orthorhombic KSr2TaO5 (Immm) | r²SCAN | elastic constant (C44) 53.6 GPa | elastic constant (C55) 58.2 GPa | elastic constant (C66) 22.6 GPa
tetragonal K3CdH5 (I4/mcm) | r²SCAN | elastic constant (C11) 28.0 GPa | elastic constant (C12) 7.5 GPa | elastic constant (C13) 12.0 GPa | elastic constant (C33) 34.7 GPa | elastic constant (C44) 15.4 GPa | elastic constant (C66) 11.9 GPa
CsMn2V2O7Cl (Pma2) | r2SCAN+U | elastic constant (C44) 7.0 GPa | elastic constant (C55) 17.5 GPa | elastic constant (C66) 24.4 GPa
monoclinic PdSO3 (P2_1/m) | r2SCAN+rVV10 | elastic constant (C11) 32.7 GPa | elastic constant (C12) 19.3 GPa | elastic constant (C13) 38.2 GPa | elastic constant (C22) 325 GPa | elastic constant (C23) 14.3 GPa | elastic constant (C33) 109 GPa